Calculated properties

r2SCAN+rVV10 gives CmTeCl (P4/nmm) an electron effective mass of 0.34 electron masses. r2SCAN+U+rVV10 gives C4H8CoO7 (P-1) an electron effective mass of 4.50 electron masses.